We ran SevenNet-l3i5 (machine-learned potential) on CuIr (space group P6_3/mmc) and found that its volume of the conventional unit cell is 54.57 Å³, its number of formula units Z is 2 and its volume per atom is 13.64 Å³.

We ran PBEsol on Al2ZnTe4 (space group P4/nbm) and found that its unit cell volume is 390.6 Å³ and its number of atoms in the cell is 14.

We ran r2SCAN on AlCoLu (space group Amm2) and found that its unit cell volume is 401.0 Å³, its number of formula units Z is 8 and its volume per atom is 16.71 Å³.

When Rh2HfLa (space group P4/mmm) is calculated with PET-MAD-S 1.6 (machine-learned potential), the cell volume (4 atoms) is 78.39 Å³.

We ran PET-OMat-S (machine-learned potential) on Ba3RuMn2O9 (space group R3m) (remark: doubtful) and found that its unit cell volume (hexagonal axes) is 637.7 Å³ and its number of atoms in the cell is 45.

When ZnCdSrAs2 (space group P3m1) is calculated with SevenNet-l3i5 (machine-learned potential), the volume of the unit cell is 125.2 Å³, the number of formula units Z is 1 and the volume per atom is 25.04 Å³.

We ran r2SCAN+rVV10 on Mo2O6·H2O (space group R3) and found that its volume of the unit cell (hexagonal axes) is 1313 Å³ and its number of formula units Z is 9.

When HfSiO4 (space group Cmmm) is calculated with r2SCAN, the conventional cell volume is 121.7 Å³ and the number of atoms in the cell is 12.

We ran PBEsol on BiCaSbB2O7 (space group R3) and found that its unit cell volume (hexagonal axes) is 450.0 Å³ and its number of formula units Z is 3.

We ran r2SCAN on KCu2S2 (space group Imm2) and found that its volume of the conventional unit cell is 249.2 Å³ and its number of formula units Z is 2.

We ran SevenNet-0 (machine-learned potential) on BeCd2MgS4 (space group Pm) and found that its cell volume V (Z = 1) is 177.4 Å³ and its volume per atom is 22.18 Å³.

We ran PET-OMat-S (machine-learned potential) on CdCo2RhSc4 (space group R-3m) and found that its cell volume (hexagonal axes, Z = 3) is 417.3 Å³.

We ran HSE06 on InScS2 (space group R-3m) and found that its volume of the conventional unit cell (hexagonal axes, Z = 3) is 273.0 Å³.

When Zn3CuO4 (space group Cm) is calculated with PBEsol, the unit cell volume is 186.5 Å³ and the number of atoms in the cell is 16.

When ordered LaAs0.5Sb0.5 (space group R-3m) is calculated with HISS, the unit cell volume (hexagonal axes) is 386.5 Å³, the number of atoms in the cell is 12 and the volume per atom is 32.21 Å³.

When Zr8NiAs4Te8 (space group R3m) is calculated with r2SCAN, the unit cell volume (hexagonal axes, 63 atoms) is 1675 Å³.

We ran r2SCAN on ordered Sc0.25Ga0.75N (space group P3m1) and found that its cell volume V (8 atoms) is 92.72 Å³ and its volume per atom is 11.59 Å³.

We ran r2SCAN+rVV10 on ScSiS3 (space group P-31m) and found that its volume of the unit cell is 213.7 Å³ and its number of atoms in the cell is 10.

When Zn3Mg3Se5Te (space group P3m1) is calculated with r2SCAN, the unit cell volume (Z = 1) is 305.1 Å³.

When NbTi5C6 (space group C2/m) is calculated with r2SCAN, the unit cell volume (Z = 2) is 247.9 Å³ and the volume per atom is 10.33 Å³.

We ran EAM (force field) on Cu2Ti (space group Cmcm) (remark: doubtful: it relaxed to a cell whose proportions differ from the given one's by over 8%) and found that its volume of the conventional unit cell is 166.6 Å³, its number of atoms in the cell is 12 and its volume per atom is 13.88 Å³.

We ran r2SCAN on PtSc4Te (space group P2_1/m) and found that its unit-cell volume (12 atoms) is 262.8 Å³.

We ran rev-vdW-DF2 on NiO (space group Fm-3m) and found that its conventional cell volume is 72.08 Å³, its number of formula units Z is 4 and its volume per atom is 9.010 Å³.

When Cu2Rh5 (space group Immm) is calculated with HSE12s, the volume of the unit cell is 183.1 Å³, the number of formula units Z is 2 and the volume per atom is 13.08 Å³.

When Al2RhIr (space group Cmme) is calculated with PBEsol, the unit cell volume (16 atoms) is 220.3 Å³ and the volume per atom is 13.77 Å³.

When Ga2Te5 (space group C2/m) is calculated with r2SCAN+rVV10, the unit cell volume (14 atoms) is 448.1 Å³ and the volume per atom is 32.01 Å³.

We ran HSE06 on Ga3PAs2 (space group I-4m2) and found that its unit cell volume is 264.2 Å³, its number of atoms in the cell is 12 and its volume per atom is 22.01 Å³.

When TaO2F5 (space group Imm2) is calculated with r2SCAN+rVV10, the unit cell volume is 242.4 Å³ and the number of formula units Z is 2.

We ran r2SCAN on rosiaite-type PbSb2O6 and found that its volume of the conventional unit cell (9 atoms) is 131.2 Å³.

We ran LDA on Sn2PbMgO6 (space group R3) and found that its cell volume (hexagonal axes) is 376.0 Å³, its number of atoms in the cell is 30 and its volume per atom is 12.53 Å³.

We ran PET-OMat-S (machine-learned potential) on CdAu6Sb (space group Pmm2) and found that its cell volume V is 153.8 Å³ and its number of formula units Z is 1.

When AuIn2 (space group I4/mcm) is calculated with TM, the volume of the conventional unit cell is 258.2 Å³ and the number of atoms in the cell is 12.